We ran PBEsol with the coupling to phonons on YZrCu4Si4 (P4/mmm) and found that its Sommerfeld coefficient is 6.45 mJ/(mol K²). We ran PBEsol with the coupling to phonons on Li2PdSi (F-43m) and found that its Sommerfeld coefficient is 4.53 mJ/(mol K²). When HfTaTc (I4mm) is calculated with PBEsol with the coupling to phonons, the Sommerfeld coefficient is 5.78 mJ/(mol K²). When LiPTe2Zr2 (R-3m) is calculated with PBEsol with the coupling to phonons, the Sommerfeld coefficient is 4.82 mJ/(mol K²).